Calculated properties

At the r²SCAN+U+rVV10 level, NiCo3O8 [R-3m] (at 600 K) shows a median mean free path of heat-carrying phonons of 55 nm, a median speed of heat-carrying phonons of 5.0 km s⁻¹ and a median phonon scattering time for heat-carrying modes of 9.3 ps.
According to r²SCAN+rVV10, Cd4TeSe3 [Pmm2] (at 300 K) has a median mean free path of heat-carrying phonons of 98 nm, a median speed of heat-carrying phonons of 1.7 km s⁻¹ and a median phonon scattering time for heat-carrying modes of 54 ps.
According to r2SCAN, ScAsO3 [R3m] (at 300 K) has a median mean free path of heat-carrying phonons of 91 nm, a median speed of heat-carrying phonons of 2.9 km s⁻¹ and a median phonon scattering time for heat-carrying modes of 31 ps.
According to r2SCAN, Ca3Al2(SeO3)6 [R-3c] (at 300 K) has a median mean free path of heat-carrying phonons of 42 nm, a median speed of heat-carrying phonons of 2.9 km s⁻¹ and a median phonon scattering time for heat-carrying modes of 13 ps.
At the r²SCAN+rVV10 level, BiSiTe3 [P-31m] (at 600 K) shows a median mean free path of heat-carrying phonons of 27 nm, a median speed of heat-carrying phonons of 1.4 km s⁻¹ and a median phonon scattering time for heat-carrying modes of 15 ps.
According to r2SCAN, Ca3Cu2Zn2P4 [P-3m1] (at 600 K) has a median mean free path of heat-carrying phonons of 17 nm, a median speed of heat-carrying phonons of 3.0 km s⁻¹ and a median phonon scattering time for heat-carrying modes of 5.6 ps.
At the r²SCAN+rVV10 level, Sr2ZnBiSb [Cmc2_1] (at 300 K) shows a median mean free path of heat-carrying phonons of 17 nm, a median speed of heat-carrying phonons of 1.5 km s⁻¹ and a median phonon scattering time for heat-carrying modes of 10 ps.
At the r2SCAN level, Dy3GaS6 [Cmc2_1] (at 600 K) shows a median mean free path of heat-carrying phonons of 32 nm, a median speed of heat-carrying phonons of 2.3 km s⁻¹ and a median phonon scattering time for heat-carrying modes of 12 ps.
At the r2SCAN level, Mg2GaSbN4 [Pmn2_1] (at 600 K) shows a median mean free path of heat-carrying phonons of 130 nm, a median speed of heat-carrying phonons of 3.7 km s⁻¹ and a median phonon scattering time for heat-carrying modes of 33 ps.
According to r²SCAN+rVV10, BaCa5Te6 [C2/m] (at 600 K) has a median mean free path of heat-carrying phonons of 23 nm, a median speed of heat-carrying phonons of 1.9 km s⁻¹ and a median phonon scattering time for heat-carrying modes of 11 ps.
According to r²SCAN+U, Ba3MnTa2O9 [P-3m1] (at 300 K) has a median mean free path of heat-carrying phonons of 16 nm, a median speed of heat-carrying phonons of 2.6 km s⁻¹ and a median phonon scattering time for heat-carrying modes of 6.7 ps.
According to r²SCAN+rVV10, GeSb2Te4 [R3m] (at 300 K) has a median mean free path of heat-carrying phonons of 15 nm, a median speed of heat-carrying phonons of 1.3 km s⁻¹ and a median phonon scattering time for heat-carrying modes of 11 ps.
At the r2SCAN level, Th3N4 [R-3m] (at 600 K) shows a median mean free path of heat-carrying phonons of 12 nm, a median speed of heat-carrying phonons of 2.6 km s⁻¹ and a median phonon scattering time for heat-carrying modes of 5.5 ps.
At the r²SCAN+rVV10 level, CuInGa4Te8 [P-42m] (at 300 K) shows a median mean free path of heat-carrying phonons of 64 nm, a median speed of heat-carrying phonons of 1.6 km s⁻¹ and a median phonon scattering time for heat-carrying modes of 38 ps.